{"formula": "K2TcI2Br4", "sg": "C2/m", "xc": "r2SCAN+rVV10", "Neel temperature [K]": 16, "mean field temperature [K]": 27, "Curie Weiss temperature [K]": -59, "magnon bandwidth [meV]": 7.4, "fastest magnon speed [km/s]": 6.0}
{"formula": "C21H14N2O3", "sg": "P2_1", "xc": "r2SCAN+rVV10 shifted to the HSE06 gap", "onset of direct absorption at 1 per μm [eV]": 3.69, "computed onset above band gap [eV]": 0.06, "onset of direct absorption at 10 per μm [eV]": 3.69, "direct absorption at 589 nm [per μm]": 0.00, "efficiency of an ideal solar cell 0.5 μm thick by direct absorption [%]": 0.6}
{"formula": "BaPd4Pt", "sg": "Cmmm", "xc": "r2SCAN meta-GGA", "reflectance (450 nm) [%]": 56, "reflectance (550 nm) [%]": 56, "reflectance (633 nm) [%]": 60, "reflectance (650 nm) [%]": 60}
{"formula": "TaNb2MoC4", "sg": "P-1", "case": "P-1 ordering", "xc": "PET-MAD-S 1.6 (machine-learned potential)", "formation energy [eV per atom]": -0.53}
{"formula": "Ba6ZrO8", "sg": "Fm-3m", "xc": "r2SCAN meta-GGA", "static dielectric constant": 23.8}
{"formula": "MgGa2Al6", "sg": "C2/m", "xc": "r2SCAN meta-GGA", "unscreened plasma energy of free electrons [eV]": 9.54, "least unscreened plasma energy over polarisations [eV]": 9.19, "lowest plasmon [eV]": 14.90, "plasmonic quality −ε1/ε2 at 633 nm": 1.8, "sunlight absorbed by an opaque piece [%]": 10, "daylight through a 10 nm film [%]": 8}
{"formula": "Au2GaTe3", "sg": "Cc", "case": "(010)-oriented surface, 13.1 Å slab", "xc": "HSE06 hybrid DFT", "work function [eV]": 5.28}
{"formula": "Ge34Te50Se16 glass", "xc": "r2SCAN with HSE06's shift", "remark": "a learned potential made the glass; this method failed a lab check: Tauc gap, between like materials", "computed Tauc gap [eV]": 0.676}